Li4Mo3O8 (C2) by r2SCAN+DMFT at 600 K -> fractional character of one magnetic ion type at the poorer band-gap edge from DMFT 0.00 %